We ran HSE06+BSE on CsZnTlF4 [I4mm] and found that its binding energy Eb of the lowest-energy direct exciton is 0.948 eV, its photon energy of the first optically allowed exciton resonance is 4.862 eV and its index of refraction n at a wavelength of 589 nm accounting for electron-hole attraction is 1.826.
When CsRbBi2F8 [C2] is calculated with HSE06+BSE, the binding energy Eb of the lowest-energy direct exciton is 1.383 eV, the photon energy of the first optically allowed exciton resonance is 4.728 eV and the index of refraction n at a wavelength of 589 nm accounting for electron-hole attraction is 1.791.